Within BEEF-vdW, Fe2CoNi2 (R-3m) (remark: another spin order may be lower) is found to have a total magnetic moment of 8.06 μB per formula unit. Na2Se2O7 (P-1) was studied in r²SCAN0, where its net magnetic moment equals 0.00 μB/formula unit.